r2SCAN+rVV10 run on C₁₄H₁₀ClNO₂ (P1̄) finished: field gradient Vzz (N) = -8.51 ×10²¹ V/m², field gradient's asymmetry (N) = 0.08, quadrupole coupling size (N) = 4.21 MHz, highest NQR line (N) = 3.24 MHz, field gradient Vzz (Cl) = 35.8 ×10²¹ V/m², field gradient's asymmetry (Cl) = 0.10
r2SCAN+rVV10 run on Ba₂Mg₂P₃ (C2/m), T = 300 K finished: median free path (heat carriers) = 58 nm, median speed (heat carriers) = 2.6 km/s, median lifetime (heat carriers) = 22 ps
r2SCAN run on NaGaSiO₄ (P6₃) finished: bulk modulus = 54 GPa
PBEsol run on Ag₂ZnSiSSe₃ (Cc) finished: hole mass (harmonic mean over directions) = 0.333 m_e, energy relative to the Cm order with 67% unlike pairs = -8.161 meV/atom
r2SCAN run on TiPo (P6₃/mmc) (remark: metallic, and in good metals electrons carry most of the heat) finished: bulk over shear modulus = 1.82, longitudinal sound speed = 3.31 km/s, transverse sound speed = 1.86 km/s, mean sound speed = 2.07 km/s, Debye temperature = 208 K, minimum lattice thermal conductivity = 0.44 W/(m K)
HSE06 run on Sr₈AuSb₅ (I4̄) finished: calculated least direct gap = 1.40 eV, calculated band gap with spin-orbit coupling = 0.91 eV, calculated least direct gap with spin-orbit coupling = 1.11 eV
HSE06 + SOC run on CuGa₂AsS₂ (I4̄m2), hole carriers finished: highest power factor over relaxation time (with a coefficient of at least 100 microvolt per K, 300 K) = 13 ×10¹⁰ W/(m K² s)
r2SCAN run on Ti₃NiPd₂Ge₂Si (Amm2) finished: calculated band gap = 0.00 eV
r2SCAN run on Lu2CrO6 (P42/nnm) finished: density = 7.17 g/cm³, energy above competing phases = 5 meV/atom, cohesive energy = 6.21 eV/atom
r2SCAN+U run on Fe2P2O7 (P-1) finished: electron density of states mass = 15 m_e, effective density of conduction states at 300 K = 1.5e+21 per cm³, distance to the next conduction band of its spin = 0.00 eV, hole density of states mass = 25 m_e, effective density of valence states at 300 K = 3.1e+21 per cm³, distance to the next valence band of its spin = 0.03 eV
r2SCAN+rVV10 run on Sr₃SnO (110) [Pm3̄m] with a Li (110) [Im3̄m] overlayer finished: work of separation = 0.949 J/m², shortest distance across = 1.95 Å, contact potential = 1.47 eV
r2SCAN+U+rVV10 run on CsLaMnCl₆ (P312) finished: electron density of states mass = 32 m_e, effective density of conduction states at 300 K = 4.6e+21 per cm³, distance to the next conduction band of its spin = 0.00 eV, distance to the conduction bottom of the other spin = 0.02 eV, hole mass = 17 m_e, hole density of states mass = 10 m_e
r2SCAN run on ordered VW₀.₅Mo₀.₅ (P4/mmm) finished: field gradient Vzz (V) = -0.94 ×10²¹ V/m², field gradient's asymmetry (V) = 0.98, quadrupole coupling size (V) = 1.18 MHz, highest NQR line (V) = 0.226 MHz, field gradient Vzz (W) = -2.50 ×10²¹ V/m², field gradient's asymmetry (W) = 0.00
r2SCAN+U+rVV10 run on NiIBr (P6₃mc) finished: sizes of spin moments (with spin-orbit coupling, Ni) = 1.56 μB, sizes of spin moments (with spin-orbit coupling, I) = 0.17 μB
r2SCAN run on Ca8Mg2NiPt (P-4m2) finished: formation energy = -0.25 eV per atom
r2SCAN run on HfFe₃B₂ (P6/mmm) finished: absorption of a small sphere in water (400 to 700 nm) = 15 μm²/μm³, absorption of a small sphere in water (700 to 1350 nm) = 4.2 μm²/μm³